First-principles data

Calculations on La4Ni3O10 (Cmce, No. 64) with r²SCAN+rVV10 yield a unit-cell volume (68 atoms) of 819.4 Å³.

Calculations on Sr3GeN3 (R-3, No. 148) with DFT-r2SCAN yield a cell volume V (hexagonal axes, 42 atoms) of 795.1 Å³.

With optB86b-vdW, we obtain for CoNi (C2/m) a cell volume V of 84.74 Å³ and a number of formula units Z of 4.

With DFT-r2SCAN, we obtain for MgGa (C2/m, No. 12) a volume of the conventional unit cell of 151.1 Å³, a number of atoms in the cell of 8 and a volume per atom of 18.89 Å³.

With DFT-r2SCAN, we obtain for Na2Sr2Nb6W3Te3O36 (P-3m1, No. 164) a conventional cell volume (52 atoms) of 707.7 Å³.

With DFT-PBEsol, we obtain for CuAu2 (C2/c, No. 15) a unit-cell volume of 186.5 Å³ and a number of atoms in the cell of 12.

Calculations on Sc2SbS (R3m, No. 160) with r²SCAN+SOC yield a unit-cell volume (hexagonal axes, 12 atoms) of 256.6 Å³ and a volume per atom of 21.38 Å³.

Calculations on InTi2I6 (C2, No. 5) with r²SCAN+U+rVV10 yield a unit cell volume (Z = 2) of 691.6 Å³.

With HSEsol, we obtain for In7SbAs8S32 (I-4, No. 82) a volume of the conventional unit cell (96 atoms) of 2463 Å³ and a volume per atom of 25.66 Å³.

With DFT-r2SCAN, we obtain for antiperovskite Mg3PN a unit cell volume (Z = 1) of 71.55 Å³.

With r²SCAN+U, we obtain for FeOCl2 (P1, No. 1) a unit-cell volume (Z = 4) of 357.4 Å³.

With DFT-PBE, we obtain for zinc-blende ZnO a volume of the conventional unit cell of 98.57 Å³ and a number of formula units Z of 4.